r2SCAN with HSE06 band edges run on ZnSnAsP in I2_12_12_1, No. 24, Mn atom occupying a Sn lattice site (remark: further charges may be stable) finished: unpaired electrons (charge 0) = 3, unpaired electrons (charge -1) = 4, unpaired electrons (charge -2) = 5
r2SCAN with HSE06 band edges run on BaZnTe2O7 in Ama2, No. 40, Te monovacancy, crystallographic site 4b, atomic coordinates (0.25, 0.43, 0.25) (remark: further charges may be stable) finished: unpaired electrons (charge +2) = 0.00, unpaired electrons (charge +1) = 1, unpaired electrons (charge 0) = 0.00
r2SCAN+rVV10 with HSE06 band edges run on BaGaAlTe4 in P4/nbm, Te vacancy (remark: further charges may be stable) finished: unpaired electrons (charge +2) = 0.00, unpaired electrons (charge +1) = 1, unpaired electrons (charge 0) = 0.00
r2SCAN with HSE06 band edges run on potassium uranate in I4/mmm, No. 139, K monovacancy finished: unpaired electrons (charge +1) = 0.00, unpaired electrons (charge 0) = 1, unpaired electrons (charge -1) = 0.00